With r²SCAN+rVV10, we obtain for CaSr$_5$S$_6$ in C2/m (T = 300 K) an a-axis lattice thermal conductivity of a single 100 nm grain of 4.2 W m-1 K-1, an intragrain lattice thermal conductivity along b for a grain size of 100 nm of 3.9 W m-1 K-1 and an intragranular κ$_{lat}$ along the c axis (grain size 100 nm) of 4.3 W m-1 K-1.